Computed values

We ran DFT-r2SCAN on tetragonal YRh₂GeAs (space group I4mm, No. 107) and found that its conventional cell volume is 173.5 Å³ and its number of atoms in the cell is 10.